With DFT (r2SCAN), we obtain for Sc8P4S3 (space group C2/m) an ε_2^inter(0.5 eV) of 43, an ε_2^inter(0.75 eV) of 20, an ε_2^inter(1 eV) of 20, an ε_2^inter(1.25 eV) of 12, an ε_2^inter(1.5 eV) of 8.2 and an ε_2^inter(2 eV) of 5.1. With DFT (r2SCAN), we obtain for ScZr4N4 (space group I4/m) a bulk modulus B of 204 GPa. Calculations on ScGaS3 (space group Pnma) with DFT (r2SCAN) yield a 1D u_rms(Sc) at 0 K of 0.049 angstrom, a 1D u_rms(Ga) at 0 K of 0.045 angstrom and a 1D u_rms(S) at 0 K of 0.052 angstrom. Calculations on ScPd2Si (space group Pnma) with DFT (r2SCAN) yield a DOS at the Fermi level of 0.41 per eV per atom. Calculations on ordered Ba0.5Sr0.5In2O4 (space group Pm) with hybrid DFT (HSE06) yield a V/N of 15.2 Å3/atom. Calculations on MgHfAg2 (space group Fm-3m) with hybrid DFT (HSE06) yield a V/N of 18.7 Å3/atom. Calculations on Y on Al's site next to a vacancy of Al in α-Al2O3 (space group R-3c) with hybrid DFT (HSE06) (remark: Y_Al–v_Al(+1) can rearrange into a lower defect; the host may rearrange around Y_Al–v_Al(+1); Y_Al–v_Al can rearrange into a lower defect; the host may rearrange around v_Al(+1); v_Al can rearrange into a lower defect) yield an E_bind for (Y_Al–V_Al)^{•} from Y_Al^{×} + V_Al^{•} (> 0 is attractive) of 0.85 eV. With r2SCANh, we obtain for TeSe2 (space group R-3m) (+1.5% strain applied along the [1-100] axis) (remark: doubtful) a calculated E_g^dir of 0.483 eV. Calculations on ZrGe3Si2N8 (space group R-3m) with DFT-PBEsol (remark: doubtful) yield an average electronic part of the relative permittivity of 7.466, a lattice thermal conductivity at 300 K, averaged over x, y and z of 6.236 W/(m K), a κ_ph(300 K) perpendicular to the c axis of 5.440 W/(m K), a c-axis phonon thermal conductivity κ_ph at T = 300 K of 7.829 W/(m K), an average lattice thermal conductivity of the isotopically pure crystal at 300 K of 6.329 W/(m K) and a long-wavelength index of refraction (isotropic average) of 2.732. With hybrid DFT (HSE06), we obtain for NaPbFeO4 (space group Pmc21) a largest magnitude of the magnetisation integrated over one Fe-centred atomic sphere of 4.05 Bohr magnetons. Calculations on Zr2ON2 (space group P1) with DFT (r2SCAN) yield a shear modulus G of 99.5 GPa, a modulus of elasticity in tension of 258 GPa, a Poisson ratio (ν) of 0.30, a mass per unit volume of 5.76 g/cc, a bulk modulus of 211 GPa and a universal elastic anisotropy (A_U) of 0.03. With DFT (r2SCAN), we obtain for Sr3TaO6 (space group P21/c) a Sr 4d projected DOS at the Fermi level (states/eV per Sr atom) of 0.036, a Ta 5d projected DOS at the Fermi level (states/eV per Ta atom) of 0.013 and an O 2p projected DOS at the Fermi level (states/eV per O atom) of 0.55. Calculations on Hf3VS4Se4 (space group Pm) with HSE06+D3(BJ) yield a magnetic moment of 0.10 Bohr magnetons per atom. Calculations on TcCl2F5 (space group P-1) with r2SCAN+rVV10 yield a DOS effective mass m_d* of the conduction band of 9.4 m_0, an electron effective density of states (Nc) at 300 K of 7.2e+20 cm^-3, a gap to the next-higher conduction band in the same spin channel of 0.95 eV, a hole effective mass of 6.2 m_0, an effective hole mass for density of states calculations of 6.6 m_0 and an effective valence band density of states (300 K) of 4.3e+20 cm^-3. Calculations on Ba2AgGa4Si3 (space group P-4m2) with DFT (r2SCAN) yield a Ga 4p electron count per atom (filled states) of 2.3, a band center ε_4p − E_F of occupied Ga states of -3.70 eV, a Si 3p electron count per atom (filled states) of 3.0 and a band center ε_3p − E_F of occupied Si states of -3.49 eV. Calculations on a (0001)-oriented surface of Ti3Ru4Zn (space group R-3m) (terminated by half a layer of Zn over Ru) with DFT (r2SCAN) yield a half the trace of the surface stress tensor (tensile positive) of 2.0 N/m.